Calculated properties

ZnAgPd in No. 107 was studied in PET-OMAD-S (machine-learned potential), where its lowest Γ-point phonon frequency excluding acoustic modes (imaginary reported as negative) equals 122.3 cm^-1.